| formula | space group | theory | remark | magnetic moment [μB/formula unit] |
|---|---|---|---|---|
| LiYSn | P6<sub>3</sub>mc, #186 | optB86b-vdW | - | 0.00 |
| half-Heusler niobium iron antimonide | - | OFR2 | - | 0.00 |
| Pu<sub>2</sub>ZnGa<sub>3</sub> | P6<sub>3</sub>/mmc, #194 | r2SCAN | the magnetic order is undecided | 11.40 |
| Li<sub>2</sub>CdSi | P6<sub>3</sub>/mmc, #194 | r2SCAN | - | 0.00 |
| VWS3Se | P3m1 | PW91 | another spin order may be lower | 0.78 |
| orthorhombic lanthanum titanium trioxide | - | r2SCAN+U | - | 0.00 |
| MnNiZnCd5 | Amm2 | PBEsol | another spin order may be lower | 3.45 |
| RbRhF<sub>6</sub> | R-3m, #166 | PBEsol+SOC | another spin order may be lower | 1.97 |